First-principles data

BiMn2Sc6 (space group Immm, no. 71) was studied in DFT (r2SCAN), where its energy above hull equals 84 meV/atom, its cohesive energy equals 3.86 eV/atom, its states at Fermi level equals 0.51 per eV per atom, its unenhanced Sommerfeld coefficient equals 10.89 mJ/(mol K²), its density equals 4.88 g/cm³ and its formation energy with spin-orbit coupling equals -0.187 eV/atom.
Within DFT (r2SCAN), IrFeTaTi (space group F-43m, no. 216) is found to have an energy above hull of 75 meV/atom, a cohesive energy of 6.60 eV/atom, a states at Fermi level of 0.59 per eV per atom, an unenhanced Sommerfeld coefficient of 5.52 mJ/(mol K²), a density of 13.3 g/cm³ and a formation energy with spin-orbit coupling of -0.501 eV/atom.
Within DFT (r2SCAN), Al2PdCo (space group P4/mmm, no. 123) is found to have an energy above hull of 15 meV/atom, a cohesive energy of 4.72 eV/atom, a states at Fermi level of 0.26 per eV per atom, an unenhanced Sommerfeld coefficient of 2.48 mJ/(mol K²) and a density of 7.08 g/cm³.
LaCaSb4 (space group Cmmm, no. 65) was studied in r2SCAN+rVV10, where its energy above hull equals 107 meV/atom, its cohesive energy equals 3.72 eV/atom, its states at Fermi level equals 0.31 per eV per atom, its unenhanced Sommerfeld coefficient equals 4.32 mJ/(mol K²), its density equals 5.64 g/cm³ and its formation energy with spin-orbit coupling equals -0.782 eV/atom.
Nb2FeS4 (space group P-3m1, no. 164) was studied in r2SCAN+rVV10, where its energy above hull equals 80 meV/atom, its cohesive energy equals 5.48 eV/atom, its states at Fermi level equals 0.32 per eV per atom, its unenhanced Sommerfeld coefficient equals 5.18 mJ/(mol K²) and its density equals 5.21 g/cm³.
Mg7Ca2 (space group R-3m, no. 166) was studied in DFT (r2SCAN), where its energy above hull equals 28 meV/atom, its cohesive energy equals 1.85 eV/atom, its states at Fermi level equals 0.52 per eV per atom, its unenhanced Sommerfeld coefficient equals 10.98 mJ/(mol K²) and its density equals 1.70 g/cm³.
Within DFT (r2SCAN), Ni2Pt2Zn3 (space group C2/m) is found to have an energy above hull of 95 meV/atom, a cohesive energy of 3.93 eV/atom, a states at Fermi level of 0.55 per eV per atom, an unenhanced Sommerfeld coefficient of 9.03 mJ/(mol K²), a density of 12.82 g/cm³ and a formation energy with spin-orbit coupling of -0.330 eV/atom.
InPd4Ca2Si3 (space group P-4m2, no. 115) was studied in DFT (r2SCAN), where its energy above hull equals 60 meV/atom, its cohesive energy equals 4.43 eV/atom, its states at Fermi level equals 0.46 per eV per atom, its unenhanced Sommerfeld coefficient equals 10.9 mJ/(mol K²) and its density equals 6.32 g/cm³.
Ba3Al2Ge4 (space group C2/m) was studied in DFT (r2SCAN), where its energy above hull equals 49 meV/atom, its cohesive energy equals 3.76 eV/atom, its states at Fermi level equals 0.52 per eV per atom, its unenhanced Sommerfeld coefficient equals 11.07 mJ/(mol K²) and its density equals 4.75 g/cm³.
Sr2PtRuO6 (space group C2/m) was studied in DFT (r2SCAN), where its energy above hull equals 57 meV/atom, its cohesive energy equals 5.12 eV/atom, its states at Fermi level equals 0.08 per eV per atom, its unenhanced Sommerfeld coefficient equals 2.0 mJ/(mol K²), its density equals 6.96 g/cm³ and its formation energy with spin-orbit coupling equals -1.866 eV/atom.
Within DFT (r2SCAN), Zn2Ru2LaB (space group P4/mmm, no. 123) is found to have an energy above hull of 0.0 meV/atom, a cohesive energy of 4.70 eV/atom, a states at Fermi level of 0.44 per eV per atom, an unenhanced Sommerfeld coefficient of 6.18 mJ/(mol K²) and a density of 8.17 g/cm³.
Al6IrSi2 (space group P-62m, no. 189) was studied in DFT (r2SCAN), where its energy above hull equals 70 meV/atom, its cohesive energy equals 4.49 eV/atom, its states at Fermi level equals 0.17 per eV per atom, its unenhanced Sommerfeld coefficient equals 3.60 mJ/(mol K²), its density equals 4.75 g/cm³ and its formation energy with spin-orbit coupling equals -0.261 eV/atom.